NdScSb (space group I4/mmm) / r2SCAN meta-GGA / r2SCAN work of adhesion to Cu(111): 1.69 J/m^2 / interfacial energy with Cu(111) (r2SCAN): 0.63 J/m^2 / Wad/W_coh with Cu(111) (r2SCAN): 0.54